First-principles data

crystal & space group & method & remark & result \\
\hline
Cu2PtRh & P3m1, #156 & MACE-MPA-0 (machine-learned potential) & - & volume of the conventional unit cell 109.8 Å³; number of atoms in the cell 8 \\
CdZnSeTe & R3m & Stillinger-Weber (force field) & - & unit-cell volume (hexagonal axes) 336.9 Å³; number of formula units Z 3 \\
MgO3V & Cmcm, #63 & r2SCAN & - & cell volume V (20 atoms) 277.3 Å³ \\
Bi2O3 & P-42_1c, #114 & r2SCAN & - & cell volume 347.4 Å³; number of atoms in the cell 20; volume per atom 17.37 Å³ \\
NaMg2NiH5 & I4/mcm & r2SCAN & - & unit cell volume (36 atoms) 338.0 Å³ \\
InN4Sc2Y & Pmm2, #25 & PW91 & - & volume of the conventional unit cell (Z = 1) 101.5 Å³ \\
AlB2-type B2Hf & P6/mmm, #191 & HSE06 & - & unit-cell volume 29.60 Å³; number of formula units Z 1 \\
Cu4Ni & C2/m, #12 & PET-MAD-S 1.6 (machine-learned potential) & - & unit-cell volume (10 atoms) 112.0 Å³ \\
HfNTa & P4/nmm, #129 & r2SCAN+SOC & - & unit-cell volume (Z = 2) 84.46 Å³; volume per atom 14.08 Å³ \\
Ga2S3TeTl2 & Pm, #6 & PET-OMAD-S (machine-learned potential) & - & conventional cell volume 195.7 Å³; number of formula units Z 1; volume per atom 24.47 Å³ \\
MgPdSn & P4/nmm & r2SCAN & - & unit cell volume (6 atoms) 122.2 Å³; volume per atom 20.37 Å³ \\
BrCeN & P4/nmm, #129 & r2SCAN+rVV10 & - & cell volume 123.4 Å³; number of atoms in the cell 6 \\
F4NaZn & P2_1/c, #14 & r2SCAN & - & unit cell volume (Z = 2) 150.8 Å³ \\
Cu2Au5Al & Pbam & r2SCAN & - & unit cell volume 250.4 Å³; number of formula units Z 2 \\
Ag35Th & P-6m2, #187 & r2SCAN & - & volume of the unit cell (Z = 1) 641.9 Å³ \\
Ti3Zn & P6_3/mmc, #194 & HSE06 & - & unit cell volume (8 atoms) 129.8 Å³; volume per atom 16.22 Å³ \\
F6HfMn & R-3, #148 & r2SCAN+rVV10 & doubtful: it relaxed to a cell whose proportions differ from the given one's by over 8% & volume of the conventional unit cell (hexagonal axes, Z = 3) 339.0 Å³ \\
InKSe2 & I4/mcm, #140 & LDA & - & cell volume (16 atoms) 417.2 Å³ \\
R8 Si & R-3, #148 & RPBE & - & unit cell volume (hexagonal axes) 449.1 Å³; number of atoms in the cell 24; volume per atom 18.71 Å³ \\
CsCl-type IRb & - & r2SCAN+rVV10 & - & unit-cell volume (2 atoms) 83.34 Å³ \\
ZrMnP & Pnma & r2SCAN & - & unit cell volume (Z = 4) 177.7 Å³; volume per atom 14.81 Å³ \\
Cd2Zn2SnGeO8 & Pmm2 & PBE+D3(BJ) & - & cell volume 177.8 Å³; number of formula units Z 1; volume per atom 12.70 Å³ \\
Al2Pd5Y & I4/mmm, #139 & r2SCAN & - & cell volume (16 atoms) 251.4 Å³; volume per atom 15.71 Å³ \\
AuPdZn2 & Pmma, #51 & r2SCAN & - & volume of the conventional unit cell 118.4 Å³; number of formula units Z 2 \\